Simulation summary

Within DFT (PBEsol), CuSiAsS in R3m is found to have a K0 of 87 GPa.
ScAg2Bi in P4/mmm was studied in r2SCAN meta-GGA, where its CIE 1976 lightness equals 78, its a* coordinate in CIELAB color space equals 2, its yellowness (b*) equals 1 and its chroma C* equals 2.
Within r2SCAN meta-GGA, Ba2InSn6 in P-3m1 is found to have a density of states at the Fermi energy of 0.41 per eV per atom.
Within r2SCAN+rVV10, LaMgTe2 in Amm2 is found to have a shear modulus of 25.2 GPa, a Young's modulus E of 64.0 GPa, a lateral contraction ratio ν of 0.27, a density ρ of 5.71 g/cm³, a bulk modulus −V(∂P/∂V) of 42.7 GPa and a universal anisotropic index of 1.4.
The 119Sn Mössbauer spectrum of Ac2PaSnN5 in Cmc21 was studied in r2SCAN meta-GGA, where its Sn IS vs. CaSnO3 or SnO2 equals 0.98 mm/s, its quadrupole splitting ΔEQ of Sn equals -0.62 mm/s, its Sn-site Vzz equals 7.38 ×10²¹ V/m² and its EFG asymmetry (Sn) equals 0.21.
Within r2SCAN+rVV10, Y4Te7 in P-42m is found to have a small-sphere absorption in water over the 400–700 nm range of 6.3 μm²/μm³ and a small-sphere absorption in water over the 700–1350 nm range of 13 μm²/μm³.
Within MACE-MPA-0 (machine-learned potential), ZrGaAl2 in P4/mmm is found to have a K0 of 108 GPa.
SrLa4Bi5 in Immm was studied in r2SCAN+rVV10, where its small-sphere absorption in water over the 400–700 nm range equals 12 μm²/μm³ and its small-sphere absorption in water over the 700–1350 nm range equals 8.1 μm²/μm³.
Within HSE06 hybrid DFT, Cd2MgSe2Te in Immm (on the lattice of Pb2MgSe2Te) is found to have an average DOS within approximately ±0.2 eV of the Fermi level of 0.041 states/eV per atom.
Lanthanum replacing barium (La_Ba) in Ba2OsInO6 in Fm-3m (1 in 8) was studied in r2SCAN+rVV10 (remark: not the ground state), where its net spin magnetisation per cell equals 11 Bohr magnetons and its highest spin magnetic moment among all atomic sites equals 1.502 Bohr magnetons.
Within r2SCAN meta-GGA, AgInS2 in R-3m is found to have a hole effective mass in the Fröhlich model of 0.73 m_0 and a Fröhlich-model mass m* of conduction electrons of 0.51 m_0.
Sr2In in I4/mmm was studied in r2SCAN meta-GGA, where its average DOS within approximately ±0.2 eV of the Fermi level equals 0.727 states/eV per atom, its average vF equals 5.220 10⁵ m/s, its orientationally averaged unscreened plasma frequency equals 4.030 eV, its basal-plane Drude plasma energy ħω_p equals 3.983 eV, its c-axis Drude plasma frequency equals 4.122 eV and its ⟨ρλ⟩ (orientational average) equals 19.04 10⁻¹⁶ Ω m².
MgNbRuRh in F-43m was studied in r2SCAN meta-GGA, where its Drude plasma energy ħΩ_p equals 1.78 eV, its vF,rms equals 4.10 ×10⁵ m/s and its ρ·λ equals 68.2 ×10⁻¹⁶ Ω m².
Within r2SCAN meta-GGA, Li3Pu2ZrS6 in C2/m is found to have a local magnetic moment on Pu of 4.86 Bohr magnetons and a local magnetic moment on Zr of 0.25 Bohr magnetons.
Ta2PdS5 in C2/m was studied in r2SCAN meta-GGA, where its computed band gap in the presence of spin-orbit coupling equals 0.00 eV.
Sr5Bi2O2(1 0 0) in P4/mmm was studied in r2SCAN meta-GGA (remark: may be polar), where its specific surface energy equals 0.75 J/m2.
Ca2MnGaO5 in Ima2 was studied in r2SCAN+U, where its local magnetic moment on Mn equals 3.38 Bohr magnetons.
CsZnAs in P63/mmc was studied in DFT-LDA, where its K0 equals 38 GPa.
ScHfN2 in P63/mmc was studied in HSE12s+SOC, where its computed energy gap equals 0.00 eV.
KV2O4(IO3)3 in Ima2 was studied in DFT (PBEsol), where its enthalpy of formation equals -1.27 eV atom⁻¹.
Within HSE06 hybrid DFT, MoCr7 in I4/mmm (remark: doubtful: a missing or small moment may come from starting with too little spin, or none) is found to have an enthalpy of formation of 0.96 eV atom⁻¹.
La2MgS4 in I-42d was studied in r2SCAN meta-GGA, where its La-site Vzz equals 11.9 ×10²¹ V/m², its EFG asymmetry (La) equals 0.63, its La NQCC (absolute value) equals 59.4 MHz, its highest La NQR frequency equals 12.2 MHz, its Mg-site Vzz equals 2.23 ×10²¹ V/m² and its EFG asymmetry (Mg) equals 0.00.
Within r2SCAN meta-GGA, Na6MnS4 in P63mc is found to have a K0 of 33 GPa.
LaIr2In9 in P6/mmm was studied in DFT (PBEsol), where its enthalpy of formation equals -0.20 eV atom⁻¹.